Simulation summary

crystal  symmetry  functional  remark  result
rhombohedral PbNb2O6  R3m  r2SCANh  -  volume of the unit cell (hexagonal axes) 1109 Å³; number of formula units Z 9
CsRbFe2Br8  P-1  r2SCAN+U+rVV10  -  volume of the unit cell 452.9 Å³; number of formula units Z 1
WMoSe4  P-6m2  r2SCAN+D4  -  volume of the unit cell 136.1 Å³; number of atoms in the cell 6
ordered Sn0.2Si0.3Ge0.5  R3m  GFN1-xTB (tight binding)  -  volume of the unit cell (hexagonal axes) 746.9 Å³; number of atoms in the cell 30
Ti2Fe2Rh2GaAl  P-4m2  HSE06  -  volume of the unit cell 103.5 Å³; number of formula units Z 1; volume per atom 12.93 Å³
MgCd2ZnSO3  Pm  SevenNet-0 (machine-learned potential)  -  volume of the unit cell 131.3 Å³; number of atoms in the cell 8
V6AlP  Pm-3  PBE  -  volume of the unit cell (Z = 1) 105.5 Å³
RuPt4  I4/m  HSE06  -  volume of the unit cell 147.2 Å³; number of formula units Z 2
MgYCuGa  F-43m  r2SCAN+D3(BJ)  -  volume of the unit cell (16 atoms) 297.8 Å³
Rb6BiSb  P-6m2  r2SCAN+rVV10  -  volume of the unit cell 392.5 Å³; number of atoms in the cell 8; volume per atom 49.06 Å³
InGaAl2N4  I-4  HSE06  -  volume of the unit cell 187.8 Å³; number of formula units Z 2
delta-TiN  -  PBEsol  -  volume of the unit cell (Z = 4) 74.42 Å³
Y2ScGaN4  Pmmm  r2SCAN  -  volume of the unit cell 102.8 Å³; number of formula units Z 1
AlPO4-34  R-3  r2SCAN  -  volume of the unit cell (hexagonal axes, Z = 18) 2469 Å³
Sr6Sn2O  P-3m1  SOGGA  -  volume of the unit cell 277.3 Å³; number of atoms in the cell 9; volume per atom 30.81 Å³
KInSe2  R-3m  r2SCAN  -  volume of the unit cell (hexagonal axes) 328.3 Å³; number of formula units Z 3; volume per atom 27.36 Å³
CoHf3O4F6  Fm-3m  PBE+U  -  volume of the unit cell 1235 Å³; number of formula units Z 8
VI3  P63/mcm  r2SCAN+U+rVV10  -  volume of the unit cell (Z = 2) 287.0 Å³; volume per atom 35.87 Å³
RuOBr2  Immm  vdW-DF-cx  -  volume of the unit cell 162.6 Å³; number of atoms in the cell 8
HfVN2  P4/mmm  PBE  doubtful  volume of the unit cell (4 atoms) 42.76 Å³
Hf2NbGe2  P4/mbm  PBEsol  -  volume of the unit cell (Z = 2) 176.4 Å³; volume per atom 17.64 Å³
PdAsBr  P212121  PBE  -  volume of the unit cell (Z = 4) 275.3 Å³
t-HfO2  -  rVV10  -  volume of the unit cell 68.25 Å³; number of atoms in the cell 6
NdTaO4  I-4  r2SCAN  -  volume of the unit cell (Z = 8) 677.3 Å³; volume per atom 14.11 Å³
WMo3SeTe7  Pm  PBE+D3(BJ)  -  volume of the unit cell 285.9 Å³; number of formula units Z 1
Pb3CdS4  Pmmm  SevenNet-l3i5 (machine-learned potential)  -  volume of the unit cell (Z = 1) 204.0 Å³
RuNiGeSi  P21  PET-OMat-S (machine-learned potential)  -  volume of the unit cell 103.9 Å³; number of formula units Z 2
TaVNbWO8  Imm2  PBEsol  -  volume of the unit cell 262.3 Å³; number of formula units Z 2
olivine-type CaMnGeO4  -  r2SCAN+U  -  volume of the unit cell 377.2 Å³; number of atoms in the cell 28; volume per atom 13.47 Å³
In2GaAlP4  I-4  PET-OMat-S (machine-learned potential)  -  volume of the unit cell 374.8 Å³; number of formula units Z 2; volume per atom 23.42 Å³
FeIrNiAl  Pmmm  PET-OMat-S (machine-learned potential)  -  volume of the unit cell 51.10 Å³; number of formula units Z 1; volume per atom 12.77 Å³
ordered In0.6Al0.4As0.6P0.4  R3m  r2SCAN  -  volume of the unit cell (hexagonal axes, 30 atoms) 752.3 Å³; volume per atom 25.08 Å³